Simulation summary

1. SnO2–Ga2O3 glass (78 mol% SnO2, 22 mol% Ga2O3): r2SCAN+rVV10 (remark: a learned potential made the glass; this method failed its lab check; its conductivities tend to be low) AF thermal conductivity at 600 K 0.978 W m-1 K-1
2. Fr2NaMo3F12 (R-3m): r2SCAN+U N_v at room temperature 7.4e+20 cm⁻³, energy offset ΔE to the next same-spin valence band 0.00 eV
3. Fe3RuPt12 (P4/mmm): r²SCAN net magnetic moment μ 0.00 Bohr magnetons per atom
4. Ca2Bi2O7 (Imma): r²SCAN (remark: has imaginary modes) most negative phonon frequency -102 cm^-1, max. phonon frequency 748 cm^-1